Computed values

## AlGe5 [Pmma, no. 51]
r²SCAN results
net moment: 0.00 μB/formula unit